DFT results

PET-OMat-S (machine-learned potential) gives Hf10Al6N (P-31m) a unit-cell volume of 320.7 Å³ and a number of atoms in the cell of 17.
r2SCAN gives hyperkagome Na4Ir3O8 a unit cell volume of 727.8 Å³ and a number of formula units Z of 4.
BLYP predicts that Heusler NbRu2Al has a cell volume (16 atoms) of 245.4 Å³.
PBEsol predicts that HfZrTi2Si4 (Pm) has a volume of the conventional unit cell (8 atoms) of 126.1 Å³.
GFN1-xTB (tight binding) gives PtMo2S3Se3 (P3m1) (remark: doubtful: it relaxed to a cell whose proportions differ from the given one's by over 8%) a unit cell volume of 167.3 Å³, a number of formula units Z of 1 and a volume per atom of 18.59 Å³.
r2SCAN+rVV10 gives Rb2NaGaI4 (P2/m) a cell volume of 327.0 Å³, a number of atoms in the cell of 8 and a volume per atom of 40.88 Å³.
PBEsol predicts that V2Ru (Cmcm) has a unit-cell volume (Z = 4) of 155.6 Å³ and a volume per atom of 12.97 Å³.
r2SCAN+rVV10 gives CaEu2H6 (P-6) a cell volume V of 113.3 Å³ and a number of formula units Z of 1.
r2SCAN predicts that K3PtHS2O6Cl2 (Cmc21) has a conventional cell volume (Z = 4) of 1107 Å³.
PW91 predicts that Ag2S (Cmcm) (remark: doubtful: it relaxed to a cell whose proportions differ from the given one's by over 8%) has a unit cell volume (Z = 4) of 269.7 Å³.
PBEsol gives barium iodide (Pnma) a conventional cell volume of 484.0 Å³ and a number of formula units Z of 4.
r2SCAN gives HgPb (P4/mmm) a unit cell volume of 54.86 Å³, a number of atoms in the cell of 2 and a volume per atom of 27.43 Å³.
r2SCAN gives La2CoSb4 (P-4m2) a unit cell volume (Z = 1) of 196.6 Å³.
PBE gives lithium peroxide (P42/mmc) a unit-cell volume (4 atoms) of 44.24 Å³.
PBEsol gives Lu3AlN (Pm-3m) a unit cell volume (5 atoms) of 96.03 Å³.
PET-OMat-S (machine-learned potential) gives HfTe4 (P4/mcc) a volume of the conventional unit cell of 332.0 Å³ and a number of formula units Z of 2.
r2SCAN gives AlGa11 (Cm) a unit cell volume (24 atoms) of 522.9 Å³ and a volume per atom of 21.79 Å³.
r2SCAN+D4 gives (NS2)(AsF6) (C2/m) a conventional cell volume of 320.8 Å³, a number of atoms in the cell of 20 and a volume per atom of 16.04 Å³.
r2SCAN gives Li2AuSn (F-43m) a conventional cell volume (Z = 4) of 271.8 Å³.
SOGGA predicts that Sc3WRu4 (P4/mmm) has a volume of the unit cell of 123.8 Å³, a number of formula units Z of 1 and a volume per atom of 15.47 Å³.
PBE predicts that hexagonal gadolinium oxysulfide (P-3m1) has a conventional cell volume (5 atoms) of 86.74 Å³ and a volume per atom of 17.35 Å³.
r2SCAN+D3(BJ) gives HfSnTe4 (P2/m) a unit cell volume of 193.6 Å³ and a number of formula units Z of 1.
AM05 gives SrInGeH (P3m1) a cell volume (Z = 1) of 85.35 Å³.
r2SCAN+rVV10 predicts that RbAu3S2 (P-3m1) has a cell volume V (Z = 1) of 158.3 Å³ and a volume per atom of 26.38 Å³.